With r²SCAN+rVV10, we obtain for F<sub>13</sub>Li<sub>2</sub>Mg<sub>10</sub>N<sub>3</sub> in I4/mmm a self-trapping energy for holes of 1.38 eV and a self-trapped hole level depth of 2.81 eV.

With r²SCAN+rVV10, we obtain for O<sub>7</sub>P<sub>4</sub>S in P-1 a self-trapping energy for holes of 0.633 eV and a self-trapped hole level depth of 1.90 eV.

With r2SCAN, we obtain for MgScAlO4 in P21/m a self-trapping energy for holes of 0.816 eV and a self-trapped hole level depth of 2.24 eV.

With r2SCAN, we obtain for Sr4Ce4O11(O2) in Pm a self-trapping energy for holes of 0.90 eV and a self-trapped hole level depth of 1.99 eV.

Calculations on K<sub>2</sub>MgS<sub>2</sub> in Ibam with r2SCAN yield a self-trapping energy for holes of 0.29 eV and a self-trapped hole level depth of 1.00 eV.

With r2SCAN, we obtain for Al<sub>2</sub>CaO<sub>6</sub>Th in Pmc2<sub>1</sub> a self-trapping energy for holes of 0.66 eV and a self-trapped hole level depth of 1.86 eV.

With r2SCAN, we obtain for HfGe7O16 in Fmmm a self-trapping energy for holes of 0.29 eV and a self-trapped hole level depth of 1.41 eV.